First-principles data

Crystal & Symmetry & Case & Functional & Substitution energy [eV] \\
\hline
Cr-Ir compound CrIr3 & Pm-3m, #221 & Pt_Ir, 1 out of 24 & PET-OMat-S (machine-learned potential) & 0.06 \\